Calculated properties

With DFT (PBEsol), we obtain for MgScCu₂ intermetallic in #71 a cell volume of 125.4 Å³ and a number of atoms in the cell of 8.
Calculations on SrCa₂Zn₂Ga₂ intermetallic in #166 with DFT (PBEsol) yield a unit-cell volume (hexagonal axes, Z = 3) of 521.0 Å³.
With r2SCAN+U+rVV10, we obtain for cesium rubidium iron bromide (CsRbFe₂Br₈) in #2 a unit-cell volume of 452.9 Å³ and a number of formula units Z of 1.
Calculations on Ca3AuIn2 in P4/mmm with HISS yield a unit cell volume of 163.6 Å³ and a number of atoms in the cell of 6.
With r2SCAN+rVV10, we obtain for LaGeO2(PO4) in Pc a unit cell volume (Z = 8) of 828.7 Å³.
With r2SCAN meta-GGA, we obtain for hafnium cobalt germanide (Hf₃Co₄Ge₄) in #71 a unit cell volume (22 atoms) of 317.5 Å³.
With r2SCAN+U, we obtain for Co3TaO6 in P1 a unit cell volume of 105.7 Å³ and a number of atoms in the cell of 10.
With r2SCAN meta-GGA, we obtain for hafnium titanium molybdenum silicide (HfTiMo₂Si₄) in #6 a unit-cell volume of 119.5 Å³, a number of formula units Z of 1 and a volume per atom of 14.94 Å³.
Calculations on Au2CdPbS2Se2 in Fmm2 with PET-OMAD-S (machine-learned potential) yield a cell volume V (32 atoms) of 836.0 Å³ and a volume per atom of 26.13 Å³.
With r2SCAN meta-GGA, we obtain for Sr₄AuZn₃ intermetallic in #123 a unit cell volume of 230.6 Å³ and a number of formula units Z of 1.
With HISS, we obtain for Ni₄NbWAl₆ intermetallic in #12 a unit cell volume of 316.7 Å³ and a number of formula units Z of 2.
With r2SCAN meta-GGA, we obtain for LiPbSeI in R3m a volume of the unit cell (hexagonal axes, 12 atoms) of 346.7 Å³.